{"compound": "tetragonal W-Co-Ga compound WCo2Ga", "space_group": "P4/mmm", "method": "AM05", "unit cell volume [Å³]": 47.95, "number of formula units Z": 1, "volume per atom [Å³]": 11.99}
{"compound": "tetragonal Li2SrTiO4 (lithium strontium titanium oxide)", "space_group": "I-42m", "method": "MACE-MPA-0 (machine-learned potential)", "unit cell volume (16 atoms) [Å³]": 200.3}
{"compound": "hexagonal Ti-Nb-Co compound TiNbCo6", "space_group": "P-6m2", "method": "PBE", "unit cell volume (Z = 1) [Å³]": 93.69}
{"compound": "tetragonal Al4AsTe3", "space_group": "I4/mmm", "method": "SevenNet-0 (machine-learned potential)", "unit cell volume [Å³]": 382.7, "number of formula units Z": 2}
{"compound": "tetragonal K2ZrWO6 (potassium zirconium tungsten oxide)", "space_group": "P4/mmm", "method": "PBEsol", "unit cell volume [Å³]": 132.1, "number of formula units Z": 1}
{"compound": "monoclinic SmGd3Al4O12 (samarium gadolinium aluminum oxide)", "space_group": "Pm", "method": "r2SCAN", "unit cell volume [Å³]": 207.8, "number of formula units Z": 1, "volume per atom [Å³]": 10.39}
{"compound": "IrSn4", "space_group": "P3121", "method": "PBE", "unit cell volume [Å³]": 359.2, "number of formula units Z": 3}
{"compound": "rhombohedral Ca3SiN3", "space_group": "R-3", "method": "MACE-MPA-0+D3(BJ) (machine-learned potential)", "unit cell volume (hexagonal axes, 42 atoms) [Å³]": 619.0, "volume per atom [Å³]": 14.74}